{"formula": "Na4TlY3O8", "sg": "R-3m", "xc": "DFT (r2SCAN)", "effective mass of conduction electrons within the a–b plane [m0]": 0.33, "electron effective mass along c [m0]": 0.63}
{"formula": "BCPr2", "sg": "C2/m", "xc": "r2SCAN+rVV10", "one-dimensional rms displacement of Pr atoms at 0 K [Å]": 0.036, "one-dimensional rms displacement of B atoms at 0 K [Å]": 0.061, "one-dimensional rms displacement of C atoms at 0 K [Å]": 0.060}
{"formula": "AgFeF5", "sg": "C2/c", "case": "at 300 K", "xc": "r2SCAN+U", "phonon frequency below which 50% of the heat is carried for a grain size of 100 nm [cm⁻¹]": 81, "phonon frequency below which 90% of the heat is carried for a grain size of 100 nm [cm⁻¹]": 348}
{"formula": "HfLi2O3", "sg": "C2/c", "case": "vacant Li site (VLi), Wyckoff site 4e at 0, 0.92, 0.25, growth conditions giving the lowest defect formation energy", "xc": "r2SCAN with HSE06 band edges", "remark": "further charges may be stable", "defect formation energy of the +3 charge state for E_F at the valence band edge [eV]": 0.65, "defect formation energy of the +2 charge state for E_F at the valence band edge [eV]": 1.13, "defect formation energy of the +1 charge state for E_F at the valence band edge [eV]": 2.22, "defect formation energy of the 0 charge state for E_F at the valence band edge [eV]": 1.98, "defect formation energy of the -1 charge state for E_F at the valence band edge [eV]": 3.13}
{"formula": "pyrochlore Hf2La2O7", "case": "holes in the valence band", "xc": "HSE06 with spin–orbit coupling", "maximum PF/τ at room temperature [×10¹⁰ W/(m K² s)]": 13, "maximum PF/τ at 600 K [×10¹⁰ W/(m K² s)]": 24, "maximum PF/τ at 900 K [×10¹⁰ W/(m K² s)]": 27}
{"formula": "MgMoN4Zn2", "sg": "I-42m", "xc": "DFT (r2SCAN)", "C11 [GPa]": 215, "C12 [GPa]": 120, "C13 [GPa]": 123, "C33 [GPa]": 191, "C44 [GPa]": 86.1, "C66 [GPa]": 89.3}
{"formula": "K2EuP4O12", "sg": "I-4", "xc": "DFT (r2SCAN)", "theoretical E_g (direct) [eV]": 0.70}
{"formula": "Ag2BeGeS4", "sg": "Pc", "xc": "hybrid DFT (HSE06)", "mean atomic volume [A^3/atom]": 20}
{"formula": "AgBrGaI3", "sg": "P1", "xc": "r2SCAN+rVV10", "E_hull [meV per atom]": 2, "E_coh per atom [eV atom⁻¹]": 2.56, "density [g cm⁻³]": 4.81, "E_form (SOC) [eV atom⁻¹]": -0.538}
{"formula": "Ca2Ge3Ir4Sb", "sg": "P-4m2", "xc": "DFT (r2SCAN)", "mean atomic volume [A^3/atom]": 19}
{"formula": "IrRhV2", "sg": "P4/mmm", "xc": "DFT (r2SCAN)", "DOS(E_F) (with SOC) [per eV per atom]": 0.83, "binding energy per atom relative to free atoms (SOC included) [eV atom⁻¹]": 5.72}
{"formula": "SrTe3", "sg": "P-421m", "xc": "r2SCAN+rVV10", "bulk-to-shear modulus ratio": 1.63, "compressional wave velocity [km s⁻¹]": 3.18, "transverse acoustic velocity [km s⁻¹]": 1.85, "mean sound speed [km s⁻¹]": 2.05, "θ_D [K]": 190, "κ_ph,min [W m⁻¹ K⁻¹]": 0.37}
{"formula": "NbO4Sb", "sg": "Pnna", "case": "holes in the valence band", "xc": "HSE06 with spin–orbit coupling", "maximum PF/τ at room temperature [×10¹⁰ W/(m K² s)]": 10, "maximum PF/τ at 600 K [×10¹⁰ W/(m K² s)]": 23, "maximum PF/τ at 900 K [×10¹⁰ W/(m K² s)]": 32}
{"formula": "As2Se3", "sg": "C2/m", "case": "Se-on-As antisite defect (SeAs), Wyckoff position 4i (0.12, 0, 0.43), at the chemical potential limit that most favours the defect", "xc": "r2SCAN+rVV10 with HSE06 band edges", "ΔH_f (E_F = E_VBM + E_g/2) [eV]": 0.76}
{"formula": "Ta10W", "sg": "C2/m", "xc": "DFT (r2SCAN)", "bulk resistivity times mean free path along the axis where the product is largest [×10⁻¹⁶ Ω m²]": 6.85}
{"formula": "zinc blende GeSi", "case": "H at an interstitial site adjacent to a Sb-for-Si substitution (H_i–Sb_Si), ordered alloy", "xc": "hybrid DFT (HSE06)", "remark": "Sb_Si–H_i can rearrange into a lower defect", "metastable (2+/+) level relative to the valence band maximum [eV]": 0.49, "metastable (2+/+) level's depth below the conduction band minimum [eV]": 0.61}
{"formula": "AlCu2InSSe3", "sg": "P1", "xc": "DFT (r2SCAN)", "mean atomic volume [A^3/atom]": 22}
{"formula": "Mg2TiTa2N6", "sg": "C2/m", "case": "holes", "xc": "HSE06 with spin–orbit coupling", "thermoelectric power at room temperature and a carrier density of 1e+18 cm⁻³ [uV/K]": 467, "thermoelectric power at room temperature and a carrier density of 1e+19 cm⁻³ [uV/K]": 276, "thermoelectric power at room temperature and a carrier density of 1e+20 cm⁻³ [uV/K]": 129, "thermoelectric power at room temperature and a carrier density of 1e+21 cm⁻³ [uV/K]": 68}
{"formula": "tetragonal YSi2(001) deposited on TbAs(100)", "xc": "r2SCAN+rVV10", "ideal work of separation [J/m2]": 1.07, "minimum interfacial distance [Å]": 2.46, "Φ(YSi2) − Φ(TbAs) [eV]": 0.51}
{"formula": "Se2Si", "sg": "P2_1/c", "case": "-2% uniaxial strain parallel to [010]", "xc": "DFT (PBEsol)", "theoretical bandgap energy [eV]": 1.9, "lab value": "unstrained Se2Si (phase not stated): band gap = 2.4 eV"}
{"formula": "KAl2(PO4)2(OH)·4H2O", "sg": "Pba2", "xc": "r2SCAN+rVV10", "electron effective mass [m0]": 0.55}
{"formula": "Hf2S8TaW", "sg": "P3m1", "xc": "r2SCAN+rVV10", "B_0 [GPa]": 44}
{"formula": "Na3LiMn2O6", "sg": "C2/m", "xc": "r2SCAN+U", "B_0 [GPa]": 121}
{"formula": "Ga2V2O7", "sg": "C2/c", "case": "at 300 K", "xc": "r2SCAN+U", "median free path ℓ of the phonons that carry heat [nm]": 15, "median group velocity of heat-carrying phonons [km s⁻¹]": 3.0, "κ-weighted median phonon relaxation time [ps]": 4.6}